[LAK] HfPd2Si [P63/mmc]: V/N = 16.8 Å^3/atom